compound & space group & functional & result \\
\hline
Al$_{4}$PtRu$_{3}$ & Pmmm & r2SCAN meta-GGA & unit cell volume 107.4 Å³; number of atoms in the cell 8 \\
LuMgCd & P-6m2 & r2SCAN+rVV10 & unit cell volume 70.20 Å³; number of formula units Z 1 \\